Simulation summary

* Ba4BiNTe [I4mm]: r2SCAN+rVV10 net moment 0.00 μB/atom